Calculated properties

Compound & Symmetry & Theory & Superconducting temperature by isotropic Eliashberg theory [K] \\
\hline
Sc$_{3}$PdAl$_{3}$Si$_{2}$ & P$\bar{6}$2m & isotropic Eliashberg theory in r²SCAN & 0.5 \\
VMo$_{4}$GeB$_{2}$ & I4/mcm & isotropic Eliashberg theory in r²SCAN & 2.6 \\
ScSe & P6$_{3}$/mmc & isotropic Eliashberg theory in r²SCAN & 0.0 \\